Simulation summary

| Compound | Symmetry | Case | Functional | Remark | Result |
|---|---|---|---|---|---|
| wurtzite AlN | P63mc | B on Al's site | DFT-HSE06 | - | μ_spin(q = +1) 1 μB; μ_spin(q = 0) 0 μB |
| AuSiTe | Pnma | - | r2SCAN+rVV10 | - | shear elastic modulus 13.8 GPa; Young modulus 36.9 GPa; Poisson's ratio 0.34; volumetric mass density 7.53 g/cm3; B 37.4 GPa; universal elastic anisotropy index 3.2 |
| BaAu2GeS4 | C2221 | - | DFT-HSE06 | - | calculated Eg 1.75 eV |
| melt-quenched amorphous Na2Si2O5 | - | Cr_{Si} center, avg. over sites | DFT-HSE06 | this method missed its lab check; a learned potential made the glass; HSE06 spreads holes too much in silica; only 2 of 6 sites gave a value | vertical defect level above Ev, charge state +2 to +1 1.81 eV; energy separation from the vertical +2 → +1 level up to the conduction band edge 3.48 eV; vertical defect level above Ev, charge state +1 to +2 -1.10 eV; energy separation from the vertical +1 → +2 level up to the conduction band edge 6.39 eV |